Calculated properties

Calculations on Cd3Hg2Se5 (R3m) with Stillinger-Weber (force field) yield a unit cell volume (hexagonal axes) of 836.0 Å³, a number of atoms in the cell of 30 and a volume per atom of 27.87 Å³. Calculations on Be2Sn2PAs3 (C2) with r²SCAN yield a unit cell volume of 345.9 Å³ and a number of atoms in the cell of 16. Calculations on InTi₂Te₄ (P2/m) with r²SCAN yield a conventional cell volume (Z = 1) of 217.2 Å³. Calculations on Hg₅ZnCd₂S₂Te₆ (Cm) with SevenNet-0 (machine-learned potential) yield a unit-cell volume (32 atoms) of 1060 Å³ and a volume per atom of 33.14 Å³. Calculations on Ga4NPAs2 (Fmm2) with GGA-PBEsol yield a volume of the conventional unit cell of 597.2 Å³ and a number of atoms in the cell of 32. Calculations on Cr₃CaNa₄O₁₂ (Ia3̄) with r²SCAN yield a unit cell volume (160 atoms) of 2117 Å³ and a volume per atom of 13.23 Å³. Calculations on Rb₂C₂ (Pnma) with r²SCAN yield a unit cell volume (16 atoms) of 433.9 Å³ and a volume per atom of 27.12 Å³. Calculations on Cu3Au-type Pt₃Mn with GGA-PBEsol yield a unit cell volume of 58.04 Å³, a number of atoms in the cell of 4 and a volume per atom of 14.51 Å³. With MACE-MPA-0 (machine-learned potential), we obtain for Pd₂TeSe₃ (P2₁) a volume of the conventional unit cell of 259.3 Å³, a number of formula units Z of 2 and a volume per atom of 21.61 Å³. Calculations on marshite (CuI) with r²SCAN+rVV10 yield a conventional cell volume (8 atoms) of 213.9 Å³. Calculations on Mo₂Ta (I4/mmm) with MACE-MPA-0 (machine-learned potential) yield a conventional cell volume (6 atoms) of 98.22 Å³ and a volume per atom of 16.37 Å³. Calculations on Au₂Cd₅I₁₀Br₂ (C2) with GGA-PBE yield a unit cell volume of 3070 Å³, a number of formula units Z of 2 and a volume per atom of 80.78 Å³. Calculations on Hf₃Y (P6₃/mmc) with r²SCAN yield a unit cell volume of 195.2 Å³ and a number of formula units Z of 2. Calculations on Sn₆PdSr (Amm2) with r²SCAN yield a cell volume V (Z = 2) of 430.1 Å³. Calculations on TaRb₂Cl₄F₂ (C2/m) with r²SCAN+rVV10 yield a unit-cell volume (18 atoms) of 453.6 Å³. Calculations on ZnSi7P2 (P-4m2) with HSE06 yield a unit cell volume of 394.6 Å³ and a number of formula units Z of 2.